First-principles data

linear response in r2SCAN gives MoNb$_4$P$_2$Si (I4/mcm) (spin-orbit: if heavy) a dimensionless e-ph coupling constant of 0.49. linear response in r2SCAN predicts that BaCuGa (P63/mmc) (spin-orbit: if heavy) has a dimensionless e-ph coupling constant of 0.712. linear response in r2SCAN gives CaCu$_6$Ge$_2$ (P4/mmm) a dimensionless e-ph coupling constant of 0.30. linear response in PBEsol gives N$_3$ScZr$_2$ (P$\bar{3}$m1) a dimensionless e-ph coupling constant of 0.57. linear response in r2SCAN gives B$_2$Rh$_5$ (C2/c) a dimensionless e-ph coupling constant of 0.61. linear response in r2SCAN predicts that AgSc$_2$Si$_2$ (P4/mbm) has a dimensionless e-ph coupling constant of 0.41. linear response in r2SCAN gives H$_2$PPd$_6$ (Pmma) (spin-orbit: if heavy) a dimensionless e-ph coupling constant of 0.71.